{"compound": "PbSnSbCl", "space_group": "#160", "method": "r2SCAN", "volume of the unit cell (hexagonal axes, 12 atoms) [Å³]": 375.9, "volume per atom [Å³]": 31.33}
{"compound": "NaSnS2", "space_group": "#166", "method": "r2SCAN", "volume of the unit cell (hexagonal axes) [Å³]": 263.9, "number of atoms in the cell": 12, "volume per atom [Å³]": 21.99}
{"compound": "C10H16CuIN4S2", "space_group": "#15", "method": "r2SCAN+rVV10", "volume of the unit cell [Å³]": 1508, "number of atoms in the cell": 136, "volume per atom [Å³]": 11.09}
{"compound": "Nb2VN3", "space_group": "#71", "method": "PBEsol", "volume of the unit cell [Å³]": 118.8, "number of atoms in the cell": 12}
{"compound": "Ti6CoPd", "space_group": "#200", "method": "PBEsol", "volume of the unit cell (Z = 1) [Å³]": 119.5}
{"compound": "La4SbTe2S", "space_group": "#10", "method": "PET-MAD-S 1.6 (machine-learned potential)", "volume of the unit cell (8 atoms) [Å³]": 256.3, "volume per atom [Å³]": 32.04}
{"compound": "YPt2Al", "space_group": "P63/mmc", "method": "PET-OMat-S (machine-learned potential)", "volume of the unit cell (8 atoms) [Å³]": 151.5}
{"compound": "Zr6NiS2", "space_group": "#189", "method": "r2SCAN", "volume of the unit cell (Z = 1) [Å³]": 165.7}
{"compound": "Sc2NbSb3", "space_group": "R-3m", "method": "PBE", "volume of the unit cell (hexagonal axes, Z = 3) [Å³]": 443.0}
{"compound": "RbCN", "space_group": "Pmmn", "method": "HSE06", "volume of the unit cell (Z = 2) [Å³]": 161.2}
{"compound": "Ba2CuTa3O10", "space_group": "#123", "method": "r2SCAN+rVV10", "volume of the unit cell (16 atoms) [Å³]": 251.8}
{"compound": "ZrTaTe4", "space_group": "C2/m", "method": "r2SCAN+rVV10", "volume of the unit cell (12 atoms) [Å³]": 347.2}
{"compound": "TiTaRuCo", "space_group": "#47", "method": "PET-OMat-S (machine-learned potential)", "volume of the unit cell (4 atoms) [Å³]": 59.03}
{"compound": "Zn6Se5Te", "space_group": "P31m", "method": "PET-OMAD-S (machine-learned potential)", "volume of the unit cell [Å³]": 279.2, "number of atoms in the cell": 12}
{"compound": "TaWMo", "space_group": "#107", "method": "SevenNet-0 (machine-learned potential)", "volume of the unit cell (6 atoms) [Å³]": 100.1}
{"compound": "MgHfN2", "space_group": "R-3m", "method": "MACE-MPA-0+D3(BJ) (machine-learned potential)", "volume of the unit cell (hexagonal axes, Z = 3) [Å³]": 131.1, "volume per atom [Å³]": 10.93}
{"compound": "Sr3SnSeS3", "space_group": "#221", "method": "r2SCAN", "volume of the unit cell (Z = 1) [Å³]": 221.8}
{"compound": "MgHg2ZnTe4", "space_group": "#160", "method": "PBEsol", "volume of the unit cell (hexagonal axes) [Å³]": 782.2, "number of formula units Z": 3}
{"compound": "ScFeCo5P4", "space_group": "#38", "method": "r2SCAN", "volume of the unit cell [Å³]": 248.2, "number of formula units Z": 2}
{"compound": "MnFeAl", "space_group": "#42", "method": "PET-OMat-S (machine-learned potential)", "volume of the unit cell [Å³]": 139.2, "number of atoms in the cell": 12}
{"compound": "Ba6Bi2SbN", "space_group": "P21/c", "method": "r2SCAN+rVV10", "volume of the unit cell (Z = 2) [Å³]": 818.2}
{"compound": "GeSe", "space_group": "#166", "method": "r2SCAN+rVV10", "volume of the unit cell (hexagonal axes) [Å³]": 284.7, "number of formula units Z": 6}
{"compound": "Nd2PdGa12", "space_group": "#125", "method": "r2SCAN", "volume of the unit cell [Å³]": 570.6, "number of formula units Z": 2}
{"compound": "BeTa2SiO8", "space_group": "I-4m2", "method": "r2SCAN", "volume of the unit cell [Å³]": 235.7, "number of formula units Z": 2}
{"compound": "HfSnSSe3", "space_group": "Cm", "method": "PET-OMat-S+D3(BJ) (machine-learned potential)", "volume of the unit cell [Å³]": 294.0, "number of atoms in the cell": 12, "volume per atom [Å³]": 24.50}
{"compound": "O", "space_group": "#63", "method": "r2SCAN+D3(BJ)", "remark": "doubtful", "volume of the unit cell (8 atoms) [Å³]": 92.55}
{"compound": "LaCo3B2", "space_group": "#191", "method": "r2SCAN", "volume of the unit cell [Å³]": 67.67, "number of atoms in the cell": 6}
{"compound": "NaCl-type InP", "method": "r2SCAN-L", "volume of the unit cell (Z = 4) [Å³]": 167.0, "volume per atom [Å³]": 20.88}
{"compound": "Rb4AsF", "space_group": "#166", "method": "PBE+D3(BJ)", "volume of the unit cell (hexagonal axes, 18 atoms) [Å³]": 628.0}
{"compound": "Cs3HF2", "space_group": "#164", "method": "r2SCAN+rVV10", "volume of the unit cell [Å³]": 165.9, "number of formula units Z": 1}
{"compound": "ScPt2Zn", "space_group": "#119", "method": "PBEsol", "volume of the unit cell [Å³]": 123.2, "number of atoms in the cell": 8, "volume per atom [Å³]": 15.41}
{"compound": "MnP-type NiSi", "method": "MACE-MPA-0 (machine-learned potential)", "volume of the unit cell (Z = 4) [Å³]": 96.62}